DFT results

MoTeSe on GaS / r2SCAN+rVV10 / interlayer binding energy: 14.74 meV/Å² / interfacial distance: 3.518 Å / interface dipole: 0.064 eV